Computed values

Compound	Space group	Theory	Remark	Density of states within about 0.4 eV of the Fermi energy [states/eV per atom]
BaCaNiSbO6	#216	BLYP	doubtful: the average over energy may be far from the value at the Fermi level itself, and can even change the other way	0.331